r²SCAN predicts that CaNbO3 in Imma has a formation enthalpy of -3.04 eV per atom.
r2SCAN+U predicts that BaZnTiF7 in P21/c has a formation enthalpy of -3.55 eV per atom.
MACE-MPA-0 (machine-learned potential) gives silver phosphide (Ag3P) in Pm-3m a formation enthalpy of 0.24 eV per atom.
r²SCAN predicts that Li2YReN4 in C2 has a formation enthalpy of -0.91 eV per atom.
r²SCAN predicts that Al17Ge6O36(AsO4) in Pm (spin-paired calculation) has a formation enthalpy of -2.76 eV per atom.
HSE06 predicts that TiNb4 in R-3m has a formation enthalpy of 0.04 eV per atom.
r2SCAN+U+rVV10 gives C14H26CoO20S2 in P-1 a formation enthalpy of -0.82 eV per atom.
r2SCAN+D3(BJ)-ATM gives Sr3La2O6 in I4/mmm (remark: doubtful: it includes the strain energy of another functional's geometry) a formation enthalpy of -3.03 eV per atom.
r2SCAN+U predicts that Ni6OF11 in Cm has a formation enthalpy of -2.15 eV per atom.
HSEsol predicts that HgGe5Si2SbAs in Imm2 has a formation enthalpy of 0.06 eV per atom.
r²SCAN gives Ir2Ga13 in P-1 a formation enthalpy of -0.14 eV per atom.
SOGGA gives YNiHgSn2 in I-4m2 a formation enthalpy of -0.27 eV per atom.